Calculations on Ag3AuInSn [P3m1] with r2SCAN meta-GGA yield an atomic volume of 19.6 A^3/atom.
With r2SCAN meta-GGA, we obtain for ScNbW4 [F-43m] an unscreened free-electron (Drude) plasma energy of 4.51 eV, a lowest plasmon energy ħω_pl of 20.74 eV, a solar absorptivity of the opaque material of 41 %, a daylight transmittance of a 10 nm film of 12 % and a mean ε2 over 800–2500 nm (interband only, no Drude term) of 28.
Calculations on an interstitial hydrogen atom in K2LiAlP2 [Ibam] with HSE06 hybrid DFT yield a (+/-) charge transition level above the VBM of 1.44 eV and a (+/-) charge transition level below the CBM of 1.20 eV.
With r2SCAN+rVV10 with HSE06 band edges, we obtain for N on O's site in ZnAs2O4 [P21/c] (site 4e at 0.39 0.63 0.08) a (+/0) charge transition level above the VBM of 0.26 eV, a (+/0) charge transition level below the CBM of 4.59 eV, a (0/-) charge transition level above the VBM of 1.72 eV and a (0/-) charge transition level below the CBM of 3.12 eV.